Simulation summary

With HSE, we obtain for Pd4Ag2ZnGa [P4/mmm] a unit cell volume (Z = 1) of 122.1 Å³.
With r²SCAN, we obtain for tetragonal Ti2Mo2CN [I-4m2] a unit cell volume of 151.8 Å³, a number of formula units Z of 2 and a volume per atom of 12.65 Å³.
With GGA-PBE, we obtain for NbOCl2 [C2] a unit cell volume of 389.9 Å³, a number of atoms in the cell of 16 and a volume per atom of 24.37 Å³.
Calculations on orthorhombic HgWO4 (mercury tungsten oxide) [Pca21] with r2SCAN+rVV10 yield a unit cell volume (Z = 4) of 327.1 Å³ and a volume per atom of 13.63 Å³.
With r2SCAN+rVV10, we obtain for Hg3ZrS2Cl6 [P21/c] a unit cell volume (24 atoms) of 621.6 Å³.
With r²SCAN, we obtain for Hf4Cu4Ge2Si2BiSb3 [Fmm2] a unit cell volume (Z = 4) of 1189 Å³ and a volume per atom of 18.57 Å³.
Calculations on tetragonal ZrSe2 (zirconium selenide) [P42/nmc] with GGA-PBE yield a unit cell volume (Z = 2) of 146.5 Å³.
Calculations on CuInSe2 [R-3m] with GGA-PBE yield a unit cell volume (hexagonal axes, Z = 3) of 334.5 Å³.
Calculations on cubic SrSnO3 with GGA-PBEsol yield a unit cell volume (5 atoms) of 67.21 Å³ and a volume per atom of 13.44 Å³.
Calculations on rhombohedral LaYAsSb [R3m] with PET-OMat-S (machine-learned potential) yield a unit cell volume (hexagonal axes, 12 atoms) of 356.4 Å³.
With MACE-MPA-0 (machine-learned potential), we obtain for monoclinic Ga4Al6P2Sb3As5 [C2] a unit cell volume (40 atoms) of 983.0 Å³.
With HSE, we obtain for HfVW [P4/nmm] a unit cell volume (Z = 2) of 102.0 Å³.
Calculations on rhombohedral Hg5Se2Te3 [R3m] with LDA yield a unit cell volume (hexagonal axes) of 946.9 Å³ and a number of formula units Z of 3.
Calculations on tetragonal Sc5Al3 intermetallic [P4/mmm] with MACE-MPA-0 (machine-learned potential) yield a unit cell volume (8 atoms) of 167.6 Å³.
With r2SCAN+U, we obtain for monoclinic MnFeO2 (manganese iron oxide) [C2/m] a unit cell volume of 84.80 Å³ and a number of atoms in the cell of 8.
With r²SCAN, we obtain for orthorhombic W2SiGe [Pmmm] a unit cell volume of 59.61 Å³ and a number of formula units Z of 1.
Calculations on hexagonal Nd3Sc2Ge3 (neodymium scandium germanide) [P63/mcm] with GGA-PBEsol yield a unit cell volume (16 atoms) of 381.9 Å³ and a volume per atom of 23.87 Å³.
With PET-MAD-S 1.6 (machine-learned potential), we obtain for monoclinic In2AlGa5P6Sb2 [Pm] a unit cell volume of 379.7 Å³ and a number of formula units Z of 1.
With SevenNet-0+D3(BJ) (machine-learned potential), we obtain for HgGaCl4 [P-1] a unit cell volume of 329.9 Å³, a number of atoms in the cell of 12 and a volume per atom of 27.49 Å³.
With r2SCAN+rVV10, we obtain for orthorhombic Ba2CdS3 (barium cadmium sulfide) [Pnma] a unit cell volume of 669.8 Å³, a number of atoms in the cell of 24 and a volume per atom of 27.91 Å³.
With r²SCAN, we obtain for Pd5Ag2Sn [I4/mmm] a unit cell volume (16 atoms) of 256.3 Å³ and a volume per atom of 16.02 Å³.
Calculations on orthorhombic Rb2NbNiS4 (rubidium niobium nickel sulfide) [Fddd] with r2SCAN+rVV10 yield a unit cell volume of 1741 Å³ and a number of formula units Z of 8.
With PET-OMat-S (machine-learned potential), we obtain for SrBeSbH [P3m1] a unit cell volume (Z = 1) of 77.00 Å³ and a volume per atom of 19.25 Å³.
With PET-OMat-S (machine-learned potential), we obtain for AuCu3Al2 [I41/amd] a unit cell volume (24 atoms) of 330.7 Å³.